* Hg3Zn5Se8 [Pm]: Stillinger-Weber (force field) unit-cell volume 394.1 Å³, number of formula units Z 1
* Al3Pt [Pm-3n]: EAM (force field) unit-cell volume 127.3 Å³, number of atoms in the cell 8
* wurtzite InP: PET-OMat-S (machine-learned potential) unit-cell volume (4 atoms) 105.8 Å³, volume per atom 26.44 Å³
* Ag3AuCu2Sn2 [Amm2]: hybrid DFT (HSE06) unit-cell volume (16 atoms) 282.3 Å³
* MgZn3O4 [Cc]: PET-OMat-S+D3(BJ) (machine-learned potential) unit-cell volume 386.3 Å³, number of formula units Z 4
* MoNi3 [P6_3/mmc]: BEEF-vdW unit-cell volume (8 atoms) 96.69 Å³
* NaGeP [R3m]: DFT (PBE) unit-cell volume (hexagonal axes) 202.2 Å³, number of atoms in the cell 9
* Ag2CuSnTe4 [C2]: PET-OMat-S (machine-learned potential) unit-cell volume 506.7 Å³, number of atoms in the cell 16
* Y2ZrIr3 [P4/mmm]: DFT (PBEsol) unit-cell volume (6 atoms) 112.6 Å³
* Sc2CrN3 [C2/m]: PBE0 (remark: doubtful: the cell isn't fully relaxed) unit-cell volume 126.2 Å³, number of atoms in the cell 12
* MgZnPt2O6 [R3]: DFT (r2SCAN) unit-cell volume (hexagonal axes) 316.6 Å³, number of atoms in the cell 30
* Y2Sc2InN5 [Immm]: PET-OMAD-S (machine-learned potential) unit-cell volume (Z = 2) 254.6 Å³, volume per atom 12.73 Å³
* Li2PO2N [Aem2]: DFT (r2SCAN) unit-cell volume 234.0 Å³, number of formula units Z 4
* Pb4SeS3 [Cmmm]: DFT (PBEsol) unit-cell volume (16 atoms) 421.1 Å³, volume per atom 26.32 Å³
* LiFeO2 [I4_1/amd]: rigid-ion Morse (force field) unit-cell volume (Z = 4) 134.2 Å³
* SrFePt [Imma]: DFT (PBEsol) unit-cell volume (Z = 4) 222.8 Å³